First-principles data

r2SCAN+D4 predicts that nitrosyl fluoride in R-3m, No. 166 has a total magnetic moment of 0.00 μB/formula unit. DFT (r2SCAN) gives YCo2Pb2 in I4/mmm, No. 139 (remark: another spin order may be lower) a total magnetic moment of 2.60 μB/formula unit. DFT (r2SCAN) gives Ca2NbO4Cl in Pbcm, No. 57 a total magnetic moment of 0.00 μB/formula unit. DFT (r2SCAN) predicts that Fe5Ni4 in I4/mmm, No. 139 has a total magnetic moment of 17.03 μB/formula unit. DFT (r2SCAN) gives Sn(TeO3)2 in P21, No. 4 a total magnetic moment of 0.00 μB/formula unit. DFT (PBEsol) predicts that Ag2Pd3O8 in Cm, No. 8 has a total magnetic moment of 0.00 μB/formula unit. DFT (r2SCAN) predicts that MoRu7 in P-6m2 has a total magnetic moment of 0.00 μB/formula unit. vdW-DF-cx gives K3Cr2P3S12 in P21/c, No. 14 (remark: it relaxed far from the starting structure; in its own antiferromagnetic order) a total magnetic moment of 0.00 μB/formula unit. rMS-RPBEl predicts that Fe5CoRh2 in I4/mmm, No. 139 has a total magnetic moment of 18.35 μB/formula unit. TPSS predicts that MnFe4Pd2Ni in P4/mmm, No. 123 (remark: another spin order may be lower) has a total magnetic moment of 16.11 μB/formula unit. DFT (r2SCAN) predicts that Ra3MoO6 in C2/m, No. 12 has a total magnetic moment of 0.00 μB/formula unit. DFT (r2SCAN) predicts that TcNiPdSe6 in P312 (remark: doubtful: a missing or small moment may come from starting with too little spin, or none) has a total magnetic moment of 0.00 μB/formula unit. DFT (r2SCAN) predicts that Fe7Co in Im-3m, No. 229 has a total magnetic moment of 20.19 μB/formula unit. DFT (r2SCAN) predicts that Li4Ti11B6O12 in P21/m, No. 11 has a total magnetic moment of 0.00 μB/formula unit. DFT (r2SCAN) gives EuIrCu in Imma, No. 74 a total magnetic moment of 6.76 μB/formula unit. rMS-RPBEl gives Cr2SnC in R3m, No. 160 (remark: another spin order may be lower) a total magnetic moment of 4.33 μB/formula unit.